1. La<sub>2</sub>SeS<sub>2</sub> [P-3m1]: r2SCAN+rVV10 shifted to the HSE06 gap refractive index at 589 nm (across c) 2.71, refractive index at 589 nm (along c) 2.66
2. Ga<sub>3</sub>B<sub>2</sub>P<sub>5</sub> [R3m], point defect In<sub>Ga</sub> (site 3 of 3), site fraction 1/9: DD-PBE0 computed widest gap near the Fermi level 1.122 eV, computed gap between filled and empty levels 1.122 eV
3. LiPdCrO<sub>4</sub> (lithium palladium chromium oxide) [Imma]: r2SCAN+U shifted to the HSE06 gap refractive index at 589 nm (along a) 2.49, refractive index at 589 nm (along b) 2.68, refractive index at 589 nm (along c) 2.67
4. Cs2Rb2BeAsP [R3m], +1.5% biaxial strain in the (0001) plane: DFT (r2SCAN) lowest optical phonon at the zone centre (negative if imaginary) 30.03 cm⁻¹
5. Y2IrGa3 [P63/mmc]: DFT (r2SCAN) permittivity at 633 nm (ε1) 12, permittivity at 633 nm (ε2) 20
6. Y4N2S [C2/m]: DFT (r2SCAN) mean Bader charge (Y) 1.53 e, mean Bader charge (N) -2.09 e, mean Bader charge (S) -1.71 e
7. Ca2ScPaN4 [P2/m]: r2SCAN+SOC valence spin splitting 0.00 meV, valence spin splitting coefficient α 0.00 eV Å, conduction spin splitting 0.00 meV, conduction spin splitting coefficient α 0.00 eV Å
8. Ti3SnO8 [Cmmm]: hybrid DFT (HSE06) computed band gap 3.42 eV
9. V7Ga [Im-3m]: DFT (r2SCAN) formation energy -0.12 eV/atom
10. La2RhS [Cmcm]: r2SCAN+rVV10 shear modulus 31.6 GPa, Young's modulus 84.1 GPa, Poisson ratio 0.33, density 6.95 g/cm³, hydrostatic bulk modulus 82.4 GPa, universal anisotropy index 1.0
11. ThGaSi (thorium gallium silicide) [I4<sub>1</sub>md]: DFT (r2SCAN) volume 21.4 Å³/atom
12. Ru2Ni [C2/c]: hybrid DFT (HSE06) formation energy 0.15 eV/atom
13. Ta<sub>3</sub>FeAl<sub>2</sub>C (tantalum iron aluminum carbide) [Fd-3m]: DFT (r2SCAN) mean field temperature 390 K, Curie Weiss temperature -628 K, magnon bandwidth 282 meV
14. lithiowodginite (LiTa<sub>3</sub>O<sub>8</sub>), point defect Li<sub>i</sub>: DD-RSH-CAM (remark: further charges may be stable) zero phonon line (hole capture at charge 0) 5.67 eV, relaxation energy (hole capture at charge 0) 0.72 eV, mean phonon energy (hole capture at charge 0) 101 meV, lower bound on the Huang Rhys factor (hole capture at charge 0) 7.1, classical barrier to nonradiative capture (hole capture at charge 0) 8.55 eV, emission peak if radiative (hole capture at charge 0) 4.95 eV
15. Ti-Ru-Cu compound Ti<sub>4</sub>RuCu [P4/mmm]: DFT (LDA) density of states within about 0.2 eV of the Fermi level 0.777 states/eV per atom
16. MgZn4(Se2O4)(Se2O5)2(SeO3)2 [P1]: r2SCAN shifted to the HSE06 gap refractive index at 589 nm (at 38° from a) 2.00, refractive index at 589 nm (at 40° from c) 2.04, refractive index at 589 nm (at 49° from b) 2.08
17. Mn-Rh-Pd compound Mn<sub>2</sub>Rh<sub>9</sub>Pd [P4/mmm]: DFT (r2SCAN) elastic constant (C11) 329 GPa, elastic constant (C12) 179 GPa, elastic constant (C13) 173 GPa, elastic constant (C33) 333 GPa, elastic constant (C44) 151 GPa, elastic constant (C66) 161 GPa
18. Y<sub>6</sub>In<sub>2</sub>GaP<sub>3</sub> (yttrium indium gallium phosphide) [C2/m]: r2SCAN-L density of states within about 0.4 eV of the Fermi level 0.470 states/eV per atom
19. BaZnIn3 [I4mm]: r2SCAN+SOC formation energy -0.48 eV/atom
20. V-Pd-Ga compound V<sub>2</sub>PdGa [P4/mmm]: DFT (r2SCAN) field gradient Vzz (V) -2.04 ×10²¹ V/m², field gradient's asymmetry (V) 0.60, quadrupole coupling size (V) 2.56 MHz, highest NQR line (V) 0.528 MHz, field gradient Vzz (Pd) -10.9 ×10²¹ V/m², field gradient's asymmetry (Pd) 0.00
21. orthorhombic W4Ta3ReSn4 [#38]: DFT (r2SCAN) density 13.82 g/cm³, mean distance to the nearest neighbour 2.771 Å, lattice constant a 4.590 Å, lattice constant b 4.593 Å, lattice constant c 22.10 Å, mean distance from the Ta site to its 13 nearest neighbours 2.980 Å
22. RhPS [P213]: DFT (r2SCAN) mean phonon frequency (Rh) 211 cm-1, mean phonon frequency (P) 367 cm-1, mean phonon frequency (S) 338 cm-1
23. Ti<sub>3</sub>SiC<sub>2</sub>/H-terminated diamond (100) contact: r2SCAN with HSE06 band edges (remark: this method failed its lab check) electron barrier 4.84 eV
24. K<sub>2</sub>PbCr<sub>2</sub>O<sub>8</sub> (potassium lead chromium oxide) [R-3m]: DFT (r2SCAN) (remark: has imaginary modes; without LO-TO splitting) highest zone-center phonon frequency 967 cm-1